[optB88-vdW] Rb2GeClIBr2 in #71: hole mass (harmonic mean over directions) = 0.133 m_e, shear modulus (Hill average) = 5.94 GPa, Young's modulus (Hill average) = 16.28 GPa, Poisson's ratio (Hill average) = 0.370, longitudinal speed of sound in a polycrystal = 2.851 km/s, transverse speed of sound in a polycrystal = 1.294 km/s